Computed values

formula	space group	case	method	result
ZrIr3	Pm-3m	on the lattice of TiIr3	vdW-DF2	mean density of states in a window of roughly ±0.2 eV centred on EF 0.719 states/eV per atom; average band velocity magnitude at EF 5.130 10⁵ m/s; Hill-averaged shear modulus GH 159.5 GPa; Young's modulus (Voigt–Reuss–Hill average) 409.9 GPa; elastic stiffness c11 454.4 GPa; elastic stiffness c12 249.3 GPa
HfTiC2	P4/nmm	-	DFT-PBEsol	mean density of states in a window of roughly ±0.2 eV centred on EF 0.150 states/eV per atom; Hill-averaged shear modulus GH 185.6 GPa; Young's modulus (Voigt–Reuss–Hill average) 446.8 GPa; elastic stiffness c11 494.6 GPa; elastic stiffness c12 148.2 GPa; elastic stiffness c13 108.3 GPa